When Pb2MnWO6 (lead manganese tungstate) in P2_1/c is calculated with hybrid DFT (HSE06) (remark: not the ground state), the volume of the unit cell (20 atoms) is 264.0 Å³.
We ran DFT (r2SCAN) on Ga3 Rh1 in P4$_2$/mnm and found that its volume of the unit cell (Z = 4) is 276.5 Å³ and its volume per atom is 17.28 Å³.
We ran DFT (r2SCAN) on Ba4 C5 Rh3 in C2/m and found that its volume of the unit cell (24 atoms) is 511.9 Å³.
When Mg2Ag6B in Fm-3m is calculated with DFT (r2SCAN), the volume of the unit cell (36 atoms) is 604.2 Å³.
When AgI (silver monoiodide) in F$\bar{4}$3m is calculated with DFT (r2SCAN), the volume of the unit cell is 284.4 Å³ and the number of atoms in the cell is 8.
When Cd1 Ni4 Y1 in F$\bar{4}$3m is calculated with DFT (PBEsol), the volume of the unit cell is 332.0 Å³ and the number of formula units Z is 4.
We ran DFT (r2SCAN) on Ga1 Hf4 In1 N2 in P$\bar{6}$m2 and found that its volume of the unit cell is 128.4 Å³ and its number of formula units Z is 1.
We ran DFT (r2SCAN) on Hg2 Li1 Sn1 in P4/mmm and found that its volume of the unit cell is 88.00 Å³ and its number of formula units Z is 1.
When Ag15 Cd8 Ga1 Ge8 S32 in P1 is calculated with r²SCANh, the volume of the unit cell is 1478 Å³, the number of formula units Z is 1 and the volume per atom is 23.09 Å³.
When Fe1 Ni6 Pd2 in C2/m is calculated with MACE-MPA-0 (machine-learned potential), the volume of the unit cell is 218.6 Å³ and the number of atoms in the cell is 18.
We ran PBE+D3(BJ) on S4 Sn1 Ti1 in P2/m and found that its volume of the unit cell (6 atoms) is 122.9 Å³ and its volume per atom is 20.48 Å³.
When La3 Zn2 in P4/mbm is calculated with DFT (r2SCAN), the volume of the unit cell (Z = 2) is 291.7 Å³.